First-principles data

mBJ run on AlNaS2 (R-3m, no. 166), lattice fixed to that of AgAlS2 finished: mh* (harmonic average over directions) = 0.885 mₑ
HSE06 run on As2O8TlU (P-3m1, no. 164) finished: calculated minimum vertical gap between the valence and conduction bands = 3.64 eV
r²SCAN+rVV10 run on AgGeInS4 (I-4, no. 82), for T = 600 K finished: κL along a = 0.86 W/m-K, lattice thermal conductivity along the b axis = 0.86 W/m-K, c-axis phonon thermal conductivity kph = 0.93 W/m-K
r2SCAN run on TaFeRh2 (P4/mmm) finished: maximum ρλ over the transport axes = 14.5 ×10⁻¹⁶ Ω m², spin polarisation of the current = -43 %
r2SCAN run on Rb4B9S9 (P-1) finished: hull distance = 0.0 meV/atom, energy of cohesion = 4.76 eV atom⁻¹, theoretical density = 2.43 g/cm3
r2SCAN run on Au2Cu5Ga2 (P-1, no. 2) finished: maximum ρλ over the transport axes = 18.1 ×10⁻¹⁶ Ω m²
HSE06+D3(BJ) run on BSeF (P3m1) finished: calculated band gap = 4.11 eV
r2SCAN run on ordered Mg0.2Zn0.8Se (I4/mmm, no. 139) finished: theoretical density = 5.910 g/cm3, average nearest-neighbor distance ⟨dNN⟩ = 2.643 Å, lattice constant a = 3.782 Å, c-axis lattice parameter = 26.74 Å, Mg-site bond length averaged over the 6 nearest neighbours = 2.694 Å
r2SCAN run on Sr2PdCuAl4 (Amm2) finished: Bader partial charge averaged over Sr sites = 1.32 e, Bader partial charge averaged over Pd sites = -3.03 e, Bader partial charge averaged over Cu sites = -2.29 e, Bader partial charge averaged over Al sites = 0.67 e
HSE06 run on (10-2)-oriented CrF7Pb2 surface (P21/c, no. 14), F-terminated, with F, F and F beneath, from the bulk band edges finished: conduction band minimum below the vacuum level = 2.97 eV
r2SCAN run on MgO6RuYb2 (R-3, no. 148) finished: Bader partial charge averaged over Yb sites = 2.03 e, Bader partial charge averaged over Mg sites = 1.76 e, Bader partial charge averaged over Ru sites = 1.99 e, Bader partial charge averaged over O sites = -1.30 e
r²SCAN+rVV10 run on CuZn(110) coating on SrMoO4(001) (scheelite structure) (remark: this method failed a lab check: a work of adhesion's change between two substrates) finished: ideal work of separation = 0.53 J m-2, adhesion work (no more than twice the surface energy of the metal) = 0.53 J m-2, contact angle θ = 132 deg
r2SCAN run on NiRh2Zr (P4/mmm, no. 123) finished: imaginary part of the interband dielectric function at 3 eV = 26, imaginary part of the interband dielectric function at 5 eV = 9.5
r2SCAN run on LiFe6Ge4 (R-3m), (10-11) surface, ending in FeGe over Ge finished: work function φ = 4.58 eV
r2SCAN run on Ag3La4Ni (Pmm2, no. 25) finished: net spin moment = 0.04 μB per atom
r2SCAN run on (010)-oriented AuSi surface (Cmcm, no. 63) finished: work function φ = 4.31 eV
r²SCAN with HSE06 band edges run on LiNbO3-type MgO3Ti (R3c, no. 161), lithium-for-magnesium substitution (LiMg), defect formation energy minimized over growth conditions finished: formation energy in the 0 charge state with the Fermi level at the valence band maximum = 2.14 eV, formation energy in the -1 charge state with the Fermi level at the valence band maximum = 3.07 eV
r²SCAN+U run on O10P2PbV2 (P21/c, no. 14) finished: Vzz(Pb) = -9.08 ×10²¹ V/m², quadrupole asymmetry parameter for lead = 0.93
PET-MAD-S 1.6 (machine-learned potential) run on AgCuScY (P4mm, no. 99) finished: Voigt–Reuss–Hill shear modulus = 32.14 GPa, VRH Young's modulus = 83.99 GPa, elastic modulus C11 = 107.0 GPa, elastic modulus C12 = 53.23 GPa, elastic modulus C13 = 54.69 GPa, elastic modulus C33 = 113.0 GPa
r2SCAN run on MgS4ScV (Imma, no. 74) finished: hull distance = 42 meV/atom, energy of cohesion = 4.85 eV atom⁻¹, theoretical density = 2.88 g/cm3
r²SCAN+rVV10 run on Cu2Sb2Se5 (C2/m, no. 12) finished: density of electronic states at εF = 0.53 per eV per atom
r2SCAN run on Al2CuMn (P4/mmm, no. 123) finished: net spin moment = 0.00 μB per atom
HSE06 run on Cu2Ga2ScY (P-3m1, no. 164), at 3 GPa finished: lowest q = 0 optical phonon frequency ν_opt (minus sign if imaginary) = 91.79 cm⁻¹
HSE06 run on (010)-oriented KNaPdS2 surface (Cmc21, no. 36), thickness t = 11.0 Å finished: calculated band gap = 1.28 eV
r2SCAN run on HLiO3Se (P212121, no. 19), for T = 300 K finished: median vg (heat carriers) = 1.8 km s⁻¹
PBEsol + spin-orbit coupling run on B3Ir2 (P63/mmc, no. 194) finished: λep = 0.66, share of the total EPC constant due to the three lowest-frequency phonon branches = 49 %, superconducting Tc = 3.0 K, superconducting Tc from anisotropic theory = 3.0 K, McMillan Tc = 3.4 K, Tc^AD = 3.5 K
HSE06+D3 run on I6Mg2V (P-31m, no. 162), two-dimensional structure, 1L finished: energy of cleavage = 0.14 J m-2
r2SCAN run on EuNaO6Ti2 (Pmn21, no. 31) finished: me* = 10.00 mₑ
HSE06 run on Mo2O9SbY (C2/c, no. 15) finished: calculated minimum vertical gap between the valence and conduction bands = 4.27 eV
the study of a defect (r²SCAN, against HSE06's band edges) run on Al2MgN4Sn (Pc, no. 7), nickel-for-tin substitution (NiSn) finished: E_form (mid-gap Fermi level, growth conditions favoring the defect) = 3.57 eV
r²SCAN+rVV10 run on C12H7N2O7Pr (Cc, no. 9) finished: elastic constant C44 = 12.9 GPa, elastic constant C55 = 18.3 GPa, elastic constant C66 = 16.5 GPa, elastic constant C15 = 21.0 GPa, elastic constant C25 = -0.6 GPa, elastic constant C35 = 2.2 GPa
r2SCAN run on Al2PdSr2 (C2/c, no. 15) finished: volume-normalized absorption cross section of a small nanosphere in water (400–700 nm) = 24 μm²/μm³, volume-normalized absorption cross section of a small nanosphere in water (700–1350 nm) = 6.5 μm²/μm³